With r2SCAN shifted to the HSE06 gap, we obtain for LiAg2AlF6 (Fm-3m) an energy at which direct absorption first reaches 10 per micrometre of 7.04 eV, a direct optical absorption coefficient α at λ = 589 nm of 0.00 per μm and an ideal solar cell efficiency for a 0.5 μm thick absorber with direct absorption only of 0.0 %.